GW (G₀W₀@r²SCAN) predicts that Pd(SO4)2 (C2/m) has a calculated minimum direct band gap of 3.60 eV, a Z factor at the valence band edge of 0.71, a QP weight at the CBM of 0.73, a calculated E_gap with SO coupling of 3.38 eV and a calculated smallest same-k valence-to-conduction gap with SOC of 3.61 eV. HSE06 predicts that SnGeSeS (P2_1/m) has a calculated minimum direct band gap of 1.50 eV. HSE06 predicts that Li2CoAlO4 (C2/m) has a calculated minimum direct band gap of 4.56 eV. HSE06 predicts that KVO(PO4) (P2_12_12_1) has a calculated minimum direct band gap of 4.46 eV. r2SCAN gives Sr2NbN3 (C2/c) a calculated minimum direct band gap of 1.74 eV. HSE06 gives ZnBeTe2 (Cm) a calculated minimum direct band gap of 2.68 eV, a calculated E_gap with SO coupling of 2.29 eV and a calculated smallest same-k valence-to-conduction gap with SOC of 2.41 eV. HSE06 gives Cd4BeTe5 (I-4) a calculated minimum direct band gap of 1.98 eV, a calculated E_gap with SO coupling of 1.68 eV and a calculated smallest same-k valence-to-conduction gap with SOC of 1.68 eV. HSE06 gives anhydrous carnotite (KUVO6) a calculated minimum direct band gap of 3.84 eV. HSE06 gives sulvanite-type Cu3NbTe4 (P-43m) a calculated minimum direct band gap of 2.08 eV, a calculated E_gap with SO coupling of 1.53 eV, a ρ of 6.04 g/cm³ and a ΔE vs. competing phases of -90 meV/atom. r²SCAN+rVV10 gives Rb2LiPS4 (Fddd) a calculated minimum direct band gap of 3.11 eV. HSE06 gives FeH2C8O8F12 (P-1) a calculated minimum direct band gap of 3.93 eV. HSE06 gives SmBi2O4Br (P4/mmm) (remark: 4f levels left out) a calculated minimum direct band gap of 2.82 eV, a calculated E_gap with SO coupling of 2.02 eV and a calculated smallest same-k valence-to-conduction gap with SOC of 2.67 eV. r²SCAN+rVV10 gives RuSiO5 (P2) a calculated minimum direct band gap of 0.47 eV. HSE06 gives Li2SrThF8 (I-4) a calculated minimum direct band gap of 9.75 eV, a calculated E_gap with SO coupling of 9.58 eV and a calculated smallest same-k valence-to-conduction gap with SOC of 9.58 eV. HSE06 gives As4Se3 (Pnma) a calculated minimum direct band gap of 2.04 eV. HSE06 gives Rb2CrCl5·H2O (Pnma) a calculated minimum direct band gap of 4.24 eV.